strontium digallide (SrGa2) in P6/mmm, #191 by r2SCAN => Raman shift of the strongest line above 50 cm⁻¹ 223 cm^-1, highest zone-centre vibrational wavenumber excluding the longitudinal-optical (LO) shift 223 cm^-1